Computed values

Formula & Symmetry & Method & Result \\
\hline
AgLa8Rh5 & I-4 & DFT-r2SCAN & mean Bader charge (La) 1.23 e; mean Bader charge (Rh) -1.72 e; mean Bader charge (Ag) -1.21 e \\
S4ScTi2 & C2/m & DFT-r2SCAN & mean Bader charge (Sc) 1.76 e; mean Bader charge (Ti) 1.64 e; mean Bader charge (S) -1.26 e \\
K2Mo2O7 & P-1 & DFT-r2SCAN & mean Bader charge (K) 0.89 e; mean Bader charge (Mo) 2.75 e; mean Bader charge (O) -1.04 e \\
V4P3 & C2/m & DFT-r2SCAN & mean Bader charge (V) 1.06 e; mean Bader charge (P) -1.41 e \\
La3NiSiS7 & P1 & DFT-r2SCAN & mean Bader charge (La) 1.93 e; mean Bader charge (Ni) 0.44 e; mean Bader charge (Si) 2.71 e; mean Bader charge (S) -1.28 e \\
Ba13Ca2 & P-1 & DFT-r2SCAN & mean Bader charge (Ba) 0.16 e; mean Bader charge (Ca) -1.05 e \\
BPd6 & C2/c & DFT-r2SCAN & mean Bader charge (Pd) -0.08 e; mean Bader charge (B) 0.47 e \\
AlAuGa & P4_2/mmc & DFT-r2SCAN & mean Bader charge (Au) -2.38 e; mean Bader charge (Ga) 0.53 e; mean Bader charge (Al) 1.84 e \\